Simulation summary

According to r2SCAN meta-GGA, Ti3InO (space group Imma) has a Ti 3d electron count per atom (filled states) of 2.8, a centroid of the occupied Ti 3d PDOS (E_F = 0) of -1.80 eV, an In 5s electron count per atom (filled states) of 1.2, a centroid of the occupied In 5s PDOS (E_F = 0) of -6.41 eV, an In 5p electron count per atom (filled states) of 2.6 and a centroid of the occupied In 5p PDOS (E_F = 0) of -2.73 eV.

At the optB88-vdW level, SrMgIn₄Pd₂ (space group Immm) (remark: doubtful: it includes the strain energy of another functional's geometry) shows a formation enthalpy of -0.52 eV per atom.

According to r2SCAN meta-GGA, Cᵢ in FeGa (space group R3̄m) has an interstitial carbon binding energy of -2.54 eV, a ΔV_rel(C_i) of 8.6 Å³ and a change in total cell magnetisation on addition of one carbon atom of -0.02 μB.

According to r2SCAN + spin-orbit coupling, conduction electrons in half-Heusler LiInSn (space group F4̄3m) (remark: The undoped crystal's own electrons and holes change the coefficient by 10 μV/K or more up to 10²⁰ per cm³ at 300 K, up to 10²⁰ at 600 K and up to 10²⁰ at 900 K, and the second set's often at heavier doping and lower temperature too. Those values hang on the overlap, and on giving electrons and holes the same relaxation time. r2SCAN can close a real gap. HSE06 gives these bands no gap) has a maximum power factor divided by relaxation time at 300 K of 14 ×10¹⁰ W/(m K² s), a maximum power factor divided by relaxation time at 600 K of 54 ×10¹⁰ W/(m K² s) and a maximum power factor divided by relaxation time at 900 K of 110 ×10¹⁰ W/(m K² s).